Within DFT (r2SCAN), Ca2Cu3Ga6 (#189) is found to have a cell volume V of 198.9 Å³ and a number of atoms in the cell of 11.
ScRh5 (P6/mmm) was studied in DFT (PBE), where its cell volume V equals 98.51 Å³ and its number of formula units Z equals 1.
MgZrAuPd (#216) was studied in PET-OMat-S (machine-learned potential), where its cell volume V equals 294.0 Å³ and its number of atoms in the cell equals 16.
orthorhombic TiPd martensite was studied in DFT (r2SCAN), where its cell volume V (4 atoms) equals 61.92 Å³ and its volume per atom equals 15.48 Å³.
Within DFT (r2SCAN), Ta9Nb2 (#12) is found to have a cell volume V of 397.3 Å³ and a number of formula units Z of 2.
ScPtCuGa (#216) was studied in r²SCAN+D3(BJ)-ATM, where its cell volume V equals 243.5 Å³ and its number of formula units Z equals 4.
InGaAlSb3 (#9) was studied in hybrid DFT (HSE06), where its cell volume V (Z = 4) equals 743.2 Å³.
Within SevenNet-0 (machine-learned potential), WNi3Pd (Cm) (remark: doubtful: it relaxed to a cell whose proportions differ from the given one's by over 8%) is found to have a cell volume V of 124.6 Å³ and a number of formula units Z of 2.
TaNbCN (#160) was studied in DFT (PBEsol), where its cell volume V (hexagonal axes, Z = 3) equals 130.1 Å³.
HgZn3S2Te2 (#1) was studied in MACE-MPA-0+D3(BJ) (machine-learned potential), where its cell volume V equals 200.9 Å³ and its number of formula units Z equals 1.
zinc-blende GaBi (F-43m) was studied in PET-MAD-S 1.6 (machine-learned potential), where its cell volume V equals 256.9 Å³, its number of formula units Z equals 4 and its volume per atom equals 32.11 Å³.
Within hybrid DFT (HSE06), KPt2S3 (#166) is found to have a cell volume V (hexagonal axes) of 844.9 Å³ and a number of formula units Z of 6.
Ni3RhGa4 (#146) was studied in DFT (r2SCAN), where its cell volume V (hexagonal axes) equals 306.2 Å³, its number of formula units Z equals 3 and its volume per atom equals 12.76 Å³.
Within DFT (r2SCAN), RhPtZn4Si2 (#187) is found to have a cell volume V (Z = 1) of 117.8 Å³.
Within DFT (PBEsol), chalcopyrite AgTlTe2 is found to have a cell volume V of 541.0 Å³, a number of formula units Z of 4 and a volume per atom of 33.81 Å³.
Bi2TiAlO6 (#123) was studied in DFT (PBEsol), where its cell volume V equals 113.8 Å³ and its number of atoms in the cell equals 10.